First-principles data

hexagonal ordered In₀.₅Ga₀.₅Te [P6₃mc] by derived from a calculation of effective masses (r²SCAN on HSE06+D3's structure, without spin-orbit coupling) → contrast between the preferred directions of electrons and holes with the r2SCAN functional 9.3